Computed values

Crystal & Space group & Case & Theory & Result \\
\hline
Ta3AlC2 MAX phase & - & uniaxially strained by -2% along [1-100] & PET-MAD-S 1.6 (machine-learned potential) & energy difference ΔE with respect to the unstrained lattice 3.608 meV/atom; uniaxial stress σ (positive in tension) -4.507 GPa \\
Ge2SbSeBr2 & P-3m1 & - & HSE06+D3 & total magnetic moment per atom 0.00 μ_B/atom \\